First-principles data

crystal  symmetry  functional  remark  result
Eu<sub>9</sub>MgB<sub>20</sub>O<sub>41</sub>S<sub>2</sub>  P6<sub>3</sub>/m  r²SCANh  -  total magnetic moment per formula unit 57.00 μB
Pd5Cd4Si  P4/mmm  r²SCAN  -  total spin moment per formula unit 0.00 μB
Y2GaSi  P21/m  r²SCAN+rVV10  the magnetic order is undecided  total spin moment per formula unit 0.00 μB
SrAc2Te3  Immm  r²SCAN+rVV10  -  net moment per formula unit 0.00 μB
Rb<sub>2</sub>NiAs<sub>2</sub> (rubidium nickel arsenide)  Cmcm  r²SCANh  -  net magnetic moment 0.00 μB/formula unit
La<sub>2</sub>CoSnO<sub>6</sub> (lanthanum cobalt tin oxide)  Fm-3m  GGA-PBEsol  another spin order may be lower  magnetic moment 2.87 μB/formula unit
Ca<sub>2</sub>GaGe (calcium gallium germanide)  Amm2  r²SCAN  -  magnetic moment 0.00 μB/formula unit
Fe3B2  P4/mbm  r²SCAN  -  magnetic moment per formula unit 6.84 μB
RbKMgSnS<sub>4</sub>  I222  r²SCAN  -  net magnetic moment 0.00 μB/formula unit
Mn<sub>11</sub>Ta<sub>4</sub>O<sub>21</sub> (manganese tantalum oxide)  P-3c1  r²SCAN+U  -  magnetic moment 0.00 μB/formula unit
InAs<sub>2</sub>Te  P4/mmm  r²SCAN+rVV10  -  magnetic moment 0.00 μB per formula unit
MnFePd6  Fm-3m  GGA-PBE  another spin order may be lower  total spin moment 8.86 μB/formula unit